Simulation summary

AlScYN₃ [P3m1, #156]; PET-OMAD-S (machine-learned potential); G_VRH 117.6 GPa; Hill-averaged Young's modulus 294.1 GPa; elastic constant C11 362.8 GPa; elastic constant C12 129.8 GPa; elastic constant C13 91.26 GPa; elastic constant C33 417.7 GPa
CrWV₂Ta₂ [P4mm, #99]; PET-OMat-S (machine-learned potential); G_VRH 37.70 GPa; Hill-averaged Young's modulus 106.5 GPa; elastic constant C11 300.5 GPa; elastic constant C12 151.5 GPa; elastic constant C13 156.5 GPa; elastic constant C33 290.6 GPa